crystal	symmetry	system	theory	E_f [eV/atom]	observed
TiSnC2	P-4m2, no. 115	-	PET-MAD-S 1.6 (machine-learned potential)	0.23	-
InBP2	R3m, no. 160	-	PBEsol	0.15	-
Li3NiOF3	P4/mmm, no. 123	-	r2SCAN+U	-2.64	-
HfTiCN	P3m1, no. 156	-	r2SCAN+D3(BJ)-ATM	-0.93	-
Cs2Nb3ReO12	R3, no. 146	-	r2SCAN	-2.58	-
cesium metaborate	R-3c, no. 167	-	r2SCAN	-2.43	formation enthalpy = -972 kJ/mol (298 K)
Cu2Be	Pnma	no spin	r2SCAN	-0.05	-
LiCa2BiSe4	Pm	-	r2SCAN+rVV10	-1.53	-